Calculated properties

Q: What does r²SCAN give for K2Cd2SnP in Pmma?
A: The volume of the unit cell (12 atoms) is 354.6 Å³.